When an orthorhombic RbKAuSb(011) slab (Pmmn) is calculated with r²SCAN+rVV10, the surface energy γ is 0.38 J/m2.
When monoclinic La2IrZn2 (C2/m) is calculated with r²SCAN, the incompressibility is 60 GPa.
We ran r²SCAN on hexagonal MoNi3Pd3 (P6_3/m) and found that its average volume per atom is 13.0 A^3/atom.
When tetragonal V5S4 (I4/m) is calculated with r²SCAN, the Δa/a0 in percent at a ΔV/V0 of 1% is 0.25 and the percent c-axis strain at 1% volumetric strain is 0.51.
We ran HSE on Zr on Sn's site in amorphous ZnSnO3 (remark: this method failed its lab check; a learned potential made the glass) and found that its σ of ε(+1/0) − E_VBM over sites is 0.12 eV.
When SrCaSn2 (Pmma) is calculated with r²SCAN, the average volume per atom is 32.7 A^3/atom.
When trigonal PbV2Cl6 (P-31m) is calculated with r²SCAN + spin-orbit coupling, the orbital contribution to the V magnetic moment with spins oriented along the c axis is -0.033 Bohr magnetons and the orbital magnetic moment of vanadium with spins along [1 −1 0] is -0.031 Bohr magnetons.
We ran WC on rhombohedral MnHfF6 (R-3) (remark: doubtful) and found that its hole effective mass (harmonic mean over directions) is 1.814 m_e.
When trigonal LiNiO6I (P312) is calculated with PET-OMAD-S (machine-learned potential), the incompressibility is 69 GPa.
We ran r²SCAN on M-yttrium orthotantalate and found that its rms atomic displacement of yttrium per Cartesian direction at 0 K is 0.034 Å, its rms atomic displacement of tantalum per Cartesian direction at 0 K is 0.027 Å and its rms atomic displacement of oxygen per Cartesian direction at 0 K is 0.054 Å.
When trigonal GeO2(10-10) on top of orthorhombic LaInO3(110) is calculated with r²SCAN+rVV10 with HSE06 band edges, the valence band lineup (GeO2 measured from LaInO3) is -2.03 eV and the conduction band lineup (GeO2 measured from LaInO3) is -0.95 eV.
We ran r²SCAN+U on SrMgVF6 (Cccm) and found that its net spin moment is 0.00 μB per atom.
When P on Al's site in α-Al2O3 (R-3c) is calculated with DD-RSH-CAM (remark: further charges may be stable), the charge-state transition level (+2/0) referenced to the VBM is 6.15 eV, the charge-state transition level (+2/0) under the CBM is 3.90 eV, the charge-state transition level (0/-2) referenced to the VBM is 7.56 eV, the charge-state transition level (0/-2) under the CBM is 2.49 eV, the charge-state transition level (-2/-3) referenced to the VBM is 8.36 eV and the charge-state transition level (-2/-3) under the CBM is 1.70 eV.
We ran r²SCAN+U on LiCoScF6 (P-31c) and found that its net magnetization is 0.33 T.
When orthorhombic MgCd3SeTe3 (Pmm2) (-2% [010] uniaxial strain) is calculated with r²SCAN, the average volume per atom is 32.8 A^3/atom.
When I-Cu2WS4 (I-42m) (at 600 K) is calculated with r²SCAN+rVV10, the phonon thermal conductivity in the a direction inside one 100 nm grain is 3.4 W/m·K, the b-axis lattice thermal conductivity of a single 100 nm grain is 3.4 W/m·K and the κL ∥ c (within one 100 nm grain) is 0.51 W/m·K.